DFT results

Calculations on Co2F7 (C2/c, no. 15) with r2SCAN+U (remark: the magnetic order is undecided) yield a net magnetic moment per formula unit of 1.00 μB.

Calculations on NaLaMnO4 (P4/nmm) with PBE+U (remark: another spin order may be lower) yield a net magnetic moment per formula unit of 3.00 μB.

Calculations on Rh3Co4Ag (Pmm2, no. 25) with GGA-PBEsol (remark: another spin order may be lower) yield a net magnetic moment per formula unit of 8.45 μB.

Calculations on CeRhIn (P-62m, no. 189) with r²SCAN (remark: the magnetic order is undecided) yield a net magnetic moment per formula unit of 0.92 μB.

Calculations on Rb2MgAlGe2 (Pccm, no. 49) with r²SCAN (remark: the magnetic order is undecided) yield a net magnetic moment per formula unit of 0.51 μB.

Calculations on Co2Ag2Ru (I4mm) with HSE (remark: another spin order may be lower) yield a net magnetic moment per formula unit of 5.72 μB.

With GGA-PBE, we obtain for natisite-type Na2TiGeO5 a net magnetic moment per formula unit of 0.00 μB.

Calculations on CrTaO4 (I41md) with r²SCAN (remark: other calculations of this phase find no net moment) yield a net magnetic moment per formula unit of 3.0 μB.

Calculations on HfNbBe2B2 (P63/mmc, no. 194) with r²SCAN yield a net magnetic moment per formula unit of 0.00 μB.

Calculations on PbNiTeO6 (R3, no. 146) with r2SCAN+U yield a net magnetic moment per formula unit of 0.00 μB.

With HSE, we obtain for V4TiO8 (C2/m, no. 12) (remark: not the ground state) a net magnetic moment per formula unit of 8.00 μB.

Calculations on RbBiTi2O6 (Amm2) with r²SCAN yield a net magnetic moment per formula unit of 0.00 μB.

Calculations on Pa3Co4Ni2Ga5 (Immm) with r²SCAN yield a net magnetic moment per formula unit of 0.00 μB.

With LDA, we obtain for Sc8ZrN6 (R-3, no. 148) a net magnetic moment per formula unit of 0.00 μB.

Calculations on TlTi5O4Te2 (P4/mmm, no. 123) with r²SCAN yield a net magnetic moment per formula unit of 0.00 μB.

Calculations on MgMnAl2 (P4/nmm, no. 129) with r²SCAN yield a net magnetic moment per formula unit of 3.05 μB.

Calculations on BaPd2H3 (Cmmm) with r²SCAN yield a net magnetic moment per formula unit of 0.00 μB.

Calculations on Rb4Sr4BiV3O16 (P-1, no. 2) with r²SCAN yield a net magnetic moment per formula unit of 0.00 μB.

Calculations on Al16GeSi7Se8 (I-4, no. 82) with r2SCANh yield a net magnetic moment per formula unit of 0.00 μB.

With r²SCAN, we obtain for Mn2Cu (I4/mmm, no. 139) a net magnetic moment per formula unit of 0.00 μB.

With r²SCAN, we obtain for Ge4Te3S (P2/c, no. 13) a net magnetic moment per formula unit of 0.00 μB.

Calculations on B2 IrAl (Pm-3m) with r²SCAN yield a net magnetic moment per formula unit of 0.00 μB.

Calculations on skutterudite-type nickel triphosphide with GGA-PBE yield a net magnetic moment per formula unit of 0.00 μB.

Calculations on BFO (BiFeO3) (P4mm, no. 99) with r2SCAN+U yield a net magnetic moment per formula unit of 0.00 μB.